Computed values

r²SCAN+rVV10 gives Sr2DyRuO6 (P2_1/c) (remark: 4f moments left out) a magnetic moment of 0.00 μB/atom.